DFT results

Calculations on Fr2GeCl4 (space group I4/mmm) with r2SCAN+rVV10 yield a hole effective mass in the ab plane of 0.15 m_0.
Calculations on Cs2LiNiF6 (space group C2/m) with r2SCAN+U yield a hole effective mass along b of 13 m_0 and a valence-band hole effective mass at an angle of 6° to c of 24 m_0.
Calculations on YSnF7 (space group P21/c) with r2SCAN yield a hole effective mass along b of 15 m_0.
With r2SCAN+rVV10, we obtain for Ra2Sr2Sb2O (space group I4/mmm) a hole effective mass in the ab plane of 0.23 m_0 and a hole mass parallel to the c-axis of 2.0 m_0.